HfZr₃Se₈ [I-42m, tetragonal]
functional: SevenNet-l3i5 (machine-learned potential)
cell volume (24 atoms): 582.7 Å³

La₃Pt₄Sn₄ [Immm, orthorhombic]
functional: r²SCAN
cell volume: 510.4 Å³
number of atoms in the cell: 22